Rb<sub>6</sub>Te<sub>2</sub>O<sub>9</sub> in C2/c | DFT-r2SCAN | highest polar LO phonon frequency 810 cm-1
Cd<sub>3</sub>PBr<sub>2</sub>Cl in Pm | DFT-PBEsol | minimum optical phonon frequency ω<sub>min</sub> at the Γ point (imaginary modes negative) 25.59 cm-1
PtNi<sub>2</sub>MnN in P4/mmm | DFT-r2SCAN | mean atomic volume 11.3 Å3/atom
Rh<sub>3</sub>LaAs in I4mm | DFT-r2SCAN | interband part of Im ε(ω) at a photon energy of 0.5 eV 54 | interband part of Im ε(ω) at a photon energy of 0.75 eV 51 | interband part of Im ε(ω) at a photon energy of 1 eV 34 | interband part of Im ε(ω) at a photon energy of 1.25 eV 44 | interband part of Im ε(ω) at a photon energy of 1.5 eV 32 | interband part of Im ε(ω) at a photon energy of 2 eV 21
Ag<sub>2</sub>CuPt<sub>3</sub> in P-3m1 | DFT-r2SCAN | plasma frequency 6.99 eV | Fermi-surface rms average of v<sub>F</sub> 8.58 ×10⁵ m/s | interconnect figure of merit ρλ 8.81 ×10⁻¹⁶ Ω m² | plasma frequency along the direction where it is lowest 4.91 eV | largest principal plasma frequency 7.82 eV | product of resistivity and electron mean free path along the most favourable axis 7.05 ×10⁻¹⁶ Ω m²
TiLiF<sub>5</sub> in C2/c, Pm<sub>Li</sub> center, in the growth that favours it most | r2SCAN with HSE06 band edges (remark: further charges may be stable) | formation energy with the Fermi level at midgap -2.61 eV
SrCo(SO4)2 in R-3 | r2SCAN+U | avg. Bader vol. (Sr) 16.9 Å³ | avg. Bader vol. (Co) 9.2 Å³ | avg. Bader vol. (S) 3.4 Å³ | avg. Bader vol. (O) 13.5 Å³
TiGeSi in Fdd2 | DFT-r2SCAN | mean atomic volume 14.9 Å3/atom
RbHgO<sub>3</sub>C<sub>3</sub>N<sub>3</sub> in Pnma | r2SCAN shifted to the HSE06 gap | direct optical absorption onset E<sub>onset</sub> at 1 μm⁻¹ 4.98 eV | theoretical excess of the optical onset over the energy gap 0.19 eV | direct optical absorption coefficient α at λ = 589 nm 0.00 per μm | ideal solar conversion efficiency of a 0.5 micron thick PV cell without phonon-assisted absorption 0.0 %
CdCu<sub>2</sub>GeTeSe<sub>3</sub> in Cm | r2SCAN+rVV10 | average Bader charge of Cu 0.37 e | average Bader charge of Cd 0.74 e | average Bader charge of Ge 0.82 e | average Bader charge of Te -0.34 e | average Bader charge of Se -0.65 e
In<sub>4</sub>MgCa<sub>5</sub> in P4/mmm | DFT-r2SCAN | nearest-neighbour Ca–In distance 3.29 Å | nearest-neighbour Ca–Mg distance 3.42 Å
ZrBi<sub>2</sub>CaO<sub>6</sub> in R3, mobile electrons | HSE06 + spin-orbit coupling | highest power factor normalised by the relaxation time at 300 K 10 ×10¹⁰ W/(m K² s) | highest power factor normalised by the relaxation time at 600 K 20 ×10¹⁰ W/(m K² s) | highest power factor normalised by the relaxation time at 900 K 25 ×10¹⁰ W/(m K² s)
Pt<sub>2</sub>Si in I4/mmm, at 600 K | DFT-r2SCAN | median mean free path (MFP) of heat-conducting phonons 13 nm | κ-weighted median phonon speed 2.1 km/s | median lifetime of the phonons responsible for heat conduction 5.5 ps
Cu<sub>5</sub>Be<sub>3</sub>S<sub>6</sub>Se<sub>2</sub> in P3m1 | MACE-MPA-0 (machine-learned potential) | minimum optical phonon frequency ω<sub>min</sub> at the Γ point (imaginary modes negative) 29.12 cm-1
Rh<sub>4</sub>Mg<sub>3</sub>Y in P4/mmm | DFT-r2SCAN | bare conduction-electron plasma energy E<sub>p</sub> 5.66 eV | first (lowest) plasmon energy 13.11 eV | Q<sub>LSP</sub> (−ε′/ε″) at 633 nm 0.22 | solar absorptance α<sub>s</sub> (opaque) 37 % | daylight transmission at 10 nm thickness 29 % | energy width ΔE of the hyperbolic window 0.00 eV
RbVOBr4 in C2 | r2SCAN+rVV10 | energy above the convex hull 24 meV/atom | cohesive energy of the solid 3.59 eV per atom | density ρ 4.07 g/cm3